Simulation summary

Task: estimate the HSE06 hybrid DFT result for double perovskite barium zinc tungstate(100) surface (ZnWO4 termination above O, from the bulk band edges).
Answer: surface electron affinity χ 3.22 eV